DFT results

Cs6ZnFeO5 (Cm) | r2SCAN+U+rVV10 | magnetic moment 0.00 μB per atom
Fe2Ni5Ir (Pbam) | r2SCAN | magnetic moment 1.32 μB per atom
Sc₆SiTe₅ (C2/m) | r2SCAN | magnetic moment 0.08 μB per atom
Ta₂BeCo₃ (R-3m), cell parameters taken from Ta₂BeNb₃ | LDA | magnetic moment 0.66 μB per atom
CoIrO₃ (C2/m) | r2SCAN+U | magnetic moment 0.00 μB per atom
Sc₆TaTe₇I₇ (R32) | r2SCAN+D4 (remark: the magnetic order is undecided) | magnetic moment 0.10 μB per atom
CeNiAl₂ (Cmcm) | mBEEF | magnetic moment 0.25 μB per atom
GdBi₃V₄O₁₆ (C222) | r2SCAN | magnetic moment 0.29 μB per atom
Pt3CTe (P21/c) | r2SCAN+rVV10 | magnetic moment 0.00 μB per atom
ZrVSnSe₆ (Cm), 2D form, 2 layers thick | HSE06+D3(BJ) (remark: doubtful: the cells may be in different spin or electronic states, so their differences needn't come from the stated change) | magnetic moment 0.13 μB per atom
Zn₃Ti₄N₇ (R3) | r2SCAN (remark: the magnetic order is undecided) | magnetic moment 0.07 μB per atom
SrRhCd₂ (Cmcm) | r2SCAN | magnetic moment 0.00 μB per atom
Rh₆CoPt₂, thin film exposing the (100) face, ≈11-Å-thick layer with the outermost Rh substituted by Ir, indices in the ordered crystal's lattice basis | PBEsol | magnetic moment 0.33 μB per atom
Cs7Fe4F15 (P21/c) | r2SCAN+U | magnetic moment 0.00 μB per atom
NaBaVF₆ (P312), +1% (0001) biaxial strain | r2SCAN | magnetic moment 0.22 μB per atom
FeBeSi (P6₃/mmc) | r2SCAN | magnetic moment 0.40 μB per atom
Cr₅Mn₄ (I4/mmm) | r2SCAN | magnetic moment 0.00 μB per atom
Ba₄Ga₂Al₃ (C2/m) | r2SCAN | magnetic moment 0.12 μB per atom
CsCo₂P₂ (I4/mmm) | r2SCAN | magnetic moment 0.00 μB per atom
MnAlSiO5 (Pnnm) | r2SCAN+U | magnetic moment 0.00 μB per atom
Sr₃V₅S₁₁ (C2/c) | r2SCAN | magnetic moment 0.37 μB per atom
Y₆PdBi₂ (P-62m) | r2SCAN+rVV10 | magnetic moment 0.50 μB per atom
La₄PtSn₃ (Pmm2) | r2SCAN | magnetic moment 0.05 μB per atom
Fe₇Se₈ (P3₁21) | r2SCAN | magnetic moment 0.27 μB per atom; vs measured: Fe7Se8 (phase not stated): saturation moment per atom 0.149 μB
rock-salt GeSe (Fm-3m) | HSEsol | magnetic moment 0.00 μB per atom
WCo2 (Fd-3m) | PBEsol | magnetic moment 0.15 μB per atom
Rb₂NaAmBr₆ (Fm-3m) | r2SCAN+rVV10 | magnetic moment 0.60 μB per atom
MnNiN (P2₁2₁2), (2+2) SL | PBEsol | magnetic moment 0.55 μB per atom
Hg₂Mn₂SeTe₃ (P3m1) | r2SCAN | magnetic moment 1.25 μB per atom
La₂Fe₂I (P6₃/mmc) | r2SCAN+rVV10 | magnetic moment 0.00 μB per atom
CeRhSn (P-62m) | r2SCAN | magnetic moment 0.00 μB per atom
Fe₃In (P6₃/mmc), 120° magnetically ordered state | PBEsol | magnetic moment 0.00 μB per atom